Task: estimate the r²SCAN+U result for monoclinic SrGdMnRhO₆ in Pc, No. 7.
Answer: cell volume (Z = 2) 230.0 Å³

Q: What does AM05 give for cubic In₃SbS₄ in I4̄3m, No. 217?
A: The cell volume (16 atoms) is 436.2 Å³.

Task: estimate the r²SCAN result for rhombohedral LaY₄Al₂ in R3̄m, No. 166.
Answer: cell volume (hexagonal axes, Z = 3) 597.7 Å³

Task: estimate the MACE-MPA-0 (machine-learned potential) result for orthorhombic MgO₂ in Cmcm, No. 63.
Answer: cell volume (Z = 4) 129.0 Å³